Simulation summary

compound & symmetry & case & method & remark & result \\
\hline
PdSeO3 & P21/m & C on O's site, site 2e at 0.29 0.25 0.94 & r²SCAN+rVV10 with HSE06 band edges & further charges may be stable & zero phonon line (hole capture at charge -1) 1.85 eV; relaxation energy (hole capture at charge -1) 0.41 eV; mean phonon energy (hole capture at charge -1) 63 meV; lower bound on the Huang Rhys factor (hole capture at charge -1) 6.5; classical barrier to nonradiative capture (hole capture at charge -1) 1.27 eV; emission peak if radiative (hole capture at charge -1) 1.44 eV \\
monoclinic CsGaSe$_{3}$ & P2$_{1}$/c, no. 14 & Br$_{\mathrm{Se}}$ defect, site 4e at 0.5 0.67 0.69 & r²SCAN+rVV10 with HSE06 band edges & further charges may be stable & zero phonon line (electron capture at charge +1) 1.49 eV; classical barrier to nonradiative capture (electron capture at charge +1) 0.03 eV \\
orthorhombic BaCaMgAsP & Cmc2$_{1}$, no. 36 & C$_{\mathrm{As}}$ defect & r²SCAN+rVV10 with HSE06 band edges & - & zero phonon line (hole capture at charge -1) 0.82 eV; relaxation energy (hole capture at charge -1) 0.34 eV; mean phonon energy (hole capture at charge -1) 28 meV; lower bound on the Huang Rhys factor (hole capture at charge -1) 12.0; classical barrier to nonradiative capture (hole capture at charge -1) 0.17 eV; emission peak if radiative (hole capture at charge -1) 0.48 eV \\
HZO & P2$_{1}$, no. 4 & S$_{\mathrm{O}}$ defect, site 2a at 0.43 0.14 0.37 & r²SCAN with HSE06 band edges & further charges may be stable & zero phonon line (electron capture at charge +2) 3.56 eV; relaxation energy (electron capture at charge +2) 2.60 eV; mean phonon energy (electron capture at charge +2) 43 meV; lower bound on the Huang Rhys factor (electron capture at charge +2) 60.6; classical barrier to nonradiative capture (electron capture at charge +2) 0.09 eV; emission peak if radiative (electron capture at charge +2) 0.96 eV \\